According to DFT (r2SCAN), orthorhombic Sc$_7$Rh$_2$Se$_2$ (Imm2) has a stiffness matrix element C$_{11}$ of 141 GPa, a stiffness matrix element C$_{12}$ of 72.4 GPa, a stiffness matrix element C$_{13}$ of 65.8 GPa, a stiffness matrix element C$_{22}$ of 148 GPa, a stiffness matrix element C$_{23}$ of 62.3 GPa and a stiffness matrix element C$_{33}$ of 118 GPa.
At the DFT (r2SCAN) level, tetragonal V$_2$H (I4$_1$/amd) shows a TCR at 300 K of 0.41 % per K, a ρ(77 K) of 2.4 μΩ·cm, a 300 K resistivity of a 8 nm line along the most conductive of the three axes of 32 μΩ·cm, a current-weighted average electron MFP ⟨ℓ⟩ at 300 K of 3.7 nm, a Drude scattering time τ at 300 K of 7.1 fs and an electronic thermal conductivity κ$_e$ at 300 K estimated using the Wiedemann-Franz law of 29 W/(m·K).
At the SevenNet-0 (machine-learned potential) level, cubic RhAl$_3$ (Pm$\bar{3}$n) shows a lowest zone-center optical phonon frequency (negative if imaginary) of 108.5 cm^-1.
At the DFT (r2SCAN) level, ScHfIrAu (P4mm) shows a principal component of the electric field gradient at the scandium site of -0.10 ×10²¹ V/m², an EFG asymmetry parameter η at the Sc site of 0.00, a modulus of the scandium nuclear quadrupole coupling e²Qq/h of 0.527 MHz, a max. NQR freq. (Sc) of 0.113 MHz and an EFG asymmetry parameter η at the Hf site of 0.00.
At the HSE06 + spin-orbit coupling level, holes in In4As3P (Pmm2) shows a Seebeck coefficient (1e+18 cm⁻³ doping, 300 K) of 438 μV/K, a Seebeck coefficient (1e+19 cm⁻³ doping, 300 K) of 250 μV/K, a Seebeck coefficient (1e+20 cm⁻³ doping, 300 K) of 104 μV/K and a Seebeck coefficient (1e+21 cm⁻³ doping, 300 K) of 37 μV/K.
According to r2SCAN+rVV10, monoclinic Os$_2$OF$_8$ (C2/m) has a nearest-neighbour bond length d(Os–O) of 1.80 Å and a nearest-neighbour bond length d(Os–F) of 1.83 Å.
At the hybrid DFT (HSE06) level, Mg$_\text{Sc}$–Mg$_\text{Sc}$ in cubic Sc$_2$O$_3$ (Ia$\bar{3}$) (remark: the host may rearrange around Mg_Sc–Mg_Sc(+2)) shows a total magnetic moment in charge state +2 of 2 Bohr magnetons.
According to DFT (r2SCAN), tetragonal Gd$_2$InGe$_2$ (P4/mbm) has a stiffness matrix element C$_{11}$ of 95.1 GPa, a stiffness matrix element C$_{12}$ of 48.6 GPa, a stiffness matrix element C$_{13}$ of 53.6 GPa, a stiffness matrix element C$_{33}$ of 130 GPa, a stiffness matrix element C$_{44}$ of 57.1 GPa and a stiffness matrix element C$_{66}$ of 30.5 GPa.
According to DFT (r2SCAN), monoclinic SnV$_4$O$_{12}$ (C2) has a vibrational contribution to the free energy at 50 K of 77 meV atom⁻¹, a vibrational contribution to the free energy at 100 K of 74 meV atom⁻¹, a vibrational contribution to the free energy at 200 K of 64 meV atom⁻¹, a vibrational contribution to the free energy at 298 K of 46 meV atom⁻¹, a vibrational contribution to the free energy at 600 K of -41 meV atom⁻¹ and a vibrational contribution to the free energy at 1000 K of -211 meV atom⁻¹.
According to r2SCAN+rVV10, glassy Ge$_{42}$Se$_{58}$ (remark: a learned potential made the glass; this method failed its lab check; its conductivities tend to be low) has a 600 K thermal conductivity by the Allen-Feldman (AF) method of 0.178 W/(m·K).
At the DFT (r2SCAN) level, triclinic Gd$_9$BiO$_{15}$ (P$\bar{1}$) (remark: the magnetic order is undecided) shows a magnetization M of 0.00 μB/atom.
At the DFT (r2SCAN) level, monoclinic Cr$_3$Te$_2$S$_2$ (C2/m) shows a nearest-neighbour bond length d(Cr–S) of 2.39 Å and a nearest-neighbour bond length d(Cr–Te) of 2.81 Å.
At the DFT (PBEsol) level, zinc-blende MgSe (F-43m) shows a calculated E$_{gap}$ of 2.53 eV. In the lab, it shows a band gap of 4.05 eV (zinc blende, 300 K).
According to DFT (r2SCAN), tetragonal ordered Ta$_{0.5}$Nb$_{0.5}$Pt$_7$ (P4/mmm) has an interband part of Im ε(ω) at a photon energy of 3 eV of 20 and an interband part of Im ε(ω) at a photon energy of 5 eV of 7.3.
According to DFT (r2SCAN), cubic perovskite NdAlO$_3$ (Pm$\bar{3}$m) has a conduction-band Fröhlich electron–phonon coupling constant of 1.97, an electron-polaron binding energy E$_b$ of 131 meV, an electron-polaron mass m$_{pol}$ of 0.61 m0, a dimensionless Fröhlich hole–phonon coupling constant of 3.16, an E$_b$ (hole polaron) of 214 meV and a hole effective mass including the polaron correction of 2.9 m0.
At the DFT (r2SCAN) level, tetragonal La$_5$CS$_4$ (I4/m) shows a mean net atomic charge of La from Bader analysis of 1.63 e, a mean net atomic charge of C from Bader analysis of -2.10 e and a mean net atomic charge of S from Bader analysis of -1.51 e.